First-principles data

Task: estimate the PBE result for tetragonal barium ditelluride (No. 139).
Answer: magnetic moment 0.00 μB/formula unit

Q: What does PBEsol give for hexagonal CuCo3 (No. 194)?
A: The magnetic moment is 5.06 μB/formula unit.

Q: What does r2SCAN give for tetragonal Hg2Mg4Sr3Ge6 (No. 139)?
A: The magnetic moment is 0.00 μB/formula unit.

Task: estimate the r2SCAN result for tetragonal Zn8Fe4La (No. 139).
Answer: magnetic moment 0.00 μB/formula unit

Q: What does r²SCAN+U give for orthorhombic MoTi3Sr6O14 (No. 25)?
A: The magnetic moment is 0.00 μB/formula unit.

Q: What does r2SCAN give for orthorhombic CrNa3O4 (No. 31) (remark: the magnetic order is undecided)?
A: The magnetic moment is 1.00 μB/formula unit.

Task: estimate the r2SCAN result for Cs4Hg3Zn3Si2Se12 (C2/c).
Answer: magnetic moment 0.00 μB/formula unit

Task: estimate the LDA result for monoclinic Mn3MoO8 (No. 10) (remark: another spin order may be lower).
Answer: magnetic moment 3.30 μB/formula unit